compound; space group; system; theory; remark; result
Cs₃B₁₂H₁₂Br; R3̄m; (101̄1) face, a half-occupied layer of Cs₂Br termination above H, from the bulk band edges; HSE06; -; surface ionization energy 6.30 eV
In₂ZnTeSe₃; P1; indium vacancy (V_In), 1a position (0.49, 0.52, 0.0), optimal growth conditions for forming this defect; r²SCAN+rVV10 with HSE06 band edges; further charges may be stable; "formation energy with Fermi level at valence band top (charge +3) 2.37 eV; formation energy with Fermi level at valence band top (charge +2) 2.18 eV; formation energy with Fermi level at valence band top (charge +1) 2.34 eV; formation energy with Fermi level at valence band top (charge 0) 2.88 eV; formation energy with Fermi level at valence band top (charge -1) 3.39 eV; formation energy with Fermi level at valence band top (charge -2) 4.22 eV"
ScKH₂As₂O₈; C2/c; electron transport; HSE06+SOC; -; "Seebeck coefficient at 900 K (doping 1e+18 per cm³) -559 μV/K; Seebeck coefficient at 900 K (doping 1e+19 per cm³) -362 μV/K; Seebeck coefficient at 900 K (doping 1e+20 per cm³) -177 μV/K"
TiMgCsI₆; C2; -; r²SCAN+U+rVV10; -; "quadrupole coupling size (Mg) 0.387 MHz; highest NQR line (Mg) 0.105 MHz; field gradient Vzz (Ti) 8.28 ×10²¹ V/m²; field gradient's asymmetry (Ti) 0.28; quadrupole coupling size (Ti) 49.5 MHz; highest NQR line (Ti) 10.5 MHz"